First-principles data

Crystal & Symmetry & Method & Calculated density [g/cc] & E$_{hull}$ (compound itself excluded from the hull) [meV/atom] & Cohesive energy of the solid [eV per atom] \\
\hline
ordered BeTe$_{0.5}$Se$_{0.5}$ & I$\bar{4}$2d & r2SCAN & 4.71 & 28 & 3.77 \\